Simulation summary

Formula, Space group, Case, Theory, Surface energy γ [J/m^2]
LaNi2In, Pmma, "(001) surface, ending in In over La", DFT-r2SCAN, 0.66